Crystal, Space group, Case, Theory, Result
Ca3Ni6PtC2, R-3m, -, r2SCAN meta-GGA, K0 128 GPa
RbKNaSb, P63mc, -, BLYP, computed electronic band gap 0.3 eV
Ba5Sr4, I4/mmm, "(100) face, Sr termination above 2 Ba and BaSr2", r2SCAN meta-GGA, work function Φ 2.4 eV
Rb2Pt3Se4, Fmmm, -, vdW-DF3-opt2, volume per atom 27 Å³/atom